First-principles data

formula & space group & theory & result \\
\hline
Mo(110) (Im-3m) grown on FeAl3Si2(110) (Pbcn) & - & r²SCAN+rVV10 & interface separation energy 3.87 J/m²; minimum interfacial distance 2.47 Å; CPD 0.26 eV \\
YbAg2 & Imma & r2SCAN & bulk modulus B 64 GPa \\
Mg7Cu & P-6m2 & r2SCAN & G-modulus 26.9 GPa; modulus of elasticity 67.3 GPa; Poisson's coefficient ν 0.25; ρ_calc 2.37 g/cc; bulk modulus (K) 45.5 GPa; universal elastic anisotropy index 0.02 \\
SrPH & R3m & r2SCAN & r2SCAN Eg w/o SOC 1.14 eV \\
LaYRh4Ge4 & P4/mmm & r2SCAN & first-neighbor distance r(Rh–Ge) 2.45 Å; first-neighbor distance r(Y–Ge) 3.19 Å; first-neighbor distance r(La–Ge) 3.24 Å \\
FrBe2(BO3)F2 & R32 & r2SCAN & Fr-site Vzz -0.91 ×10²¹ V/m²; asymmetry parameter η of the Fr EFG tensor 0.00; Be-site Vzz -0.117 ×10²¹ V/m²; asymmetry parameter η of the Be EFG tensor 0.00; Be NQCC (absolute value) 0.150 MHz; highest Be NQR frequency 0.075 MHz \\
TiSn2O4 & P42/mbc & r²SCAN + spin-orbit coupling & valence-band spin splitting Δv 0.00 meV; valence-band spin-splitting strength αv 0.00 eV Å; conduction band spin-splitting energy 0.00 meV; conduction-band spin-splitting coefficient α 0.00 eV Å \\
UScTc2 & P4/mmm & r2SCAN & magnetization 0.037 T; spin polarisation at the Fermi level 19 % \\